Simulation summary

We ran r2SCAN+rVV10 on LaPd₃(100) (Pm3̄m) on a Rb₂S₅(001) (P2₁2₁2₁) substrate (remark: this method failed a lab check: work of separation) and found that its ideal work of separation is 2.56 J m⁻².
When V₂AlC(0001) (P6₃/mmc) on a Ru(101̄0) (P6₃/mmc) substrate, lattice match 4 is calculated with r2SCAN+rVV10, the ideal work of separation is 6.05 J m⁻², the shortest distance across the interface is 2.17 Å and the contact potential is 0.00796 eV.